When ZnGa2Se2S2 (Cmm2) (1 + 1 superlattice) is calculated with HSE, the conduction-band effective mass is 0.20 mₑ.

We ran r²SCAN on Ta₅Zr (Cmmm) and found that its principal EFG component Vzz at the Zr site is 3.84 ×10²¹ V/m², its Zr-site field-gradient asymmetry parameter is 0.28, its magnitude of the Zr quadrupole coupling constant is 16.3 MHz and its highest ν_NQR(Zr) is 4.83 MHz.

When Bi₆Al₂Ca₅ (Pbam) is calculated with r²SCAN, the density is 6.22 g cm⁻³, the decomposition energy ΔEd (compound minus competing phases) is -4 meV per atom, the cohesive energy of the solid is 3.16 eV/atom and the Fermi-level density of states is 0.18 per eV per atom.

When indium trihydride (Immm) is calculated with optB88-vdW, the V/N is 12 A^3/atom.

We ran r²SCAN on the (11-20) face of MoNb₄Hf (P-3m1) and found that its surface energy is 2.2 J/m².

We ran r2SCAN+U on Ca3Mn2O6 (I4/mmm) and found that its principal EFG component Vzz at the Mn site is -4.33 ×10²¹ V/m², its Mn-site field-gradient asymmetry parameter is 0.00, its magnitude of the Mn quadrupole coupling constant is 34.5 MHz and its highest ν_NQR(Mn) is 10.4 MHz.

We ran r²SCAN on Be on Ga's site next to a vacancy of Ga in β-Ga2O3 (C2/m) (remark: Be_Ga–v_Ga can rearrange into a lower defect; v_Ga can rearrange into a lower defect) and found that its pairing energy for (Be_Ga–V_Ga) (q = -2) from Be_Ga (q = -1) + V_Ga (q = -1) (energy released on pairing) is -0.11 eV.

We ran r²SCAN on In₂RhCoLa₆ (P-1) and found that its 4d-projected electron count per Rh site in the occupied bands is 8.2, its Rh 4d-band center vs. EF (occupied states) is -3.39 eV, its 5s-projected electron count per In site in the occupied bands is 1.3, its In 5s-band center vs. EF (occupied states) is -4.93 eV, its 5p-projected electron count per In site in the occupied bands is 2.4 and its In 5p-band center vs. EF (occupied states) is -0.88 eV.